DFT results

Compound & Space group & System & Theory & Result \\
\hline
SrP3 & C2/m, monoclinic & Se substituting for P, 8j position, fractional coordinates 0.15, 0.25, 0.99, at the defect's most favourable allowed chemical potentials & r2SCAN with HSE06 band edges & formation energy at the VBM for charge state +1 1.49 eV; formation energy at the VBM for charge state -1 2.92 eV \\
SnAg2MgS4 & I222, orthorhombic & - & HSE06 & mass per unit volume 4.155 g/cm3; mean NN distance 2.418 Å; cell length a 6.545 Å; length of lattice vector b 6.744 Å; lattice parameter c 8.819 Å; average distance from the Mg site to its 4 nearest neighbors 2.485 Å \\